First-principles data

According to DFT (r2SCAN), Ti3InN in Cmcm, no. 63 has an imaginary part of the interband dielectric function at 0.5 eV of 45, an imaginary part of the interband dielectric function at 0.75 eV of 31, an imaginary part of the interband dielectric function at 1 eV of 24, an imaginary part of the interband dielectric function at 1.25 eV of 24, an imaginary part of the interband dielectric function at 1.5 eV of 23 and an imaginary part of the interband dielectric function at 2 eV of 19.
According to DD-RSH-CAM, an O-on-Se antisite in Ba2OSe in Pmn21, no. 31 has a trap level Et − Ev (+1/0) of 0.68 eV and a trap depth Ec − Et (+1/0) of 2.96 eV.
According to HSEsol, La2SnI2 in P-3m1, no. 164 has a computed minimum direct energy gap of 0.656 eV.
According to DFT (r2SCAN), Ac2RuO6H in P21/c, no. 14 has a formation energy relative to the convex hull of 39 meV/atom, a cohesive energy Ec of 5.70 eV per atom, a theoretical density of 7.62 g/cm3 and a formation energy with SOC of -2.426 eV per atom.
At the DFT (r2SCAN) level, AgAu2SF2 in Immm, no. 71 shows a density of electronic states g(E) within roughly 0.4 eV on either side of the Fermi level of 0.172 states/eV per atom and a maximum zone-centre phonon frequency ω_max of the modelled cell of 330.9 cm^-1.
At the a photovoltaic cell's simulation (drift-diffusion, with HSE06's gap and AMSET on r2SCAN's bands) level, ThSe2Br2 in P-1 shows a PV cell efficiency (lamp illumination) of 0.96 %, a FF under lamp light of 71 %, a short-circuit responsivity under the lamp spectrum of 9 mA/W and a Voc under lamp light of 1.52 V.
According to r2SCAN+SOC, CaLaCuSe2S in Cmcm, no. 63 has a σ/τ (undoped, 900 K) of 0.0014 ×10¹⁸ per Ω m s.
According to PET-OMat-S (machine-learned potential), NiAuIn in Imma, no. 74 has a lowest zone-center optical phonon frequency (negative if imaginary) of 19.26 cm^-1.
At the DFT (r2SCAN) level, La2Pt2Zn15 in R-3m, no. 166 shows a shear modulus G of 45.6 GPa, an E of 118 GPa, a negative ratio of transverse to axial strain of 0.29, a theoretical density of 8.81 g/cm3, an inverse volume compressibility of 94.6 GPa and a universal elastic anisotropy (AU) of 0.15.
According to DFT (r2SCAN), TbBO3 in R-3c has a shear modulus G of 58 GPa and an E of 153 GPa.
At the r2SCAN+U level, Cs4FeO4 in P21/c, no. 14 shows a K/μ of 2.38, a longitudinal speed of sound of 2.72 km s⁻¹, a transverse acoustic velocity of 1.41 km s⁻¹, an average sound velocity of 1.58 km s⁻¹, a Debye temperature of 163 K and an amorphous limit of the lattice thermal conductivity of 0.37 W/(m·K).
At the MS-PBEl level, Sc6IrCo5 in Cmmm, no. 65 (+4.5% axial strain in the [001] direction) shows a computed Eg of 0.00 eV.
According to r2SCAN+rVV10, HI3O8 in P21/c has an electron effective mass mn* (density of states) of 0.74 m_e, an effective density of states in the conduction band at room temperature of 1.6e+19 per cm³, an energy separation to the next conduction band of 0.64 eV, a hole effective mass of 2.7 m_e, a hole DOS effective mass of 3.7 m_e and an effective valence band density of states (300 K) of 1.8e+20 per cm³.
According to DFT (r2SCAN), MgSc2O4 in Cmc21 has a magnetization M of 0.00 μB per atom.
According to HSE06 with spin-orbit coupling, Cu6TiWS8 in F-43m, no. 216 has a spin–orbit lowering of the HSE06 gap Eg of 0.07 eV.
At the DFT (r2SCAN) level, HfTiNbAu in P4mm, no. 99 shows a stiffness coefficient c11 of 178 GPa, a stiffness coefficient c12 of 145 GPa, a stiffness coefficient c13 of 121 GPa, a stiffness coefficient c33 of 187 GPa, a stiffness coefficient c44 of 64.7 GPa and a stiffness coefficient c66 of 56.8 GPa.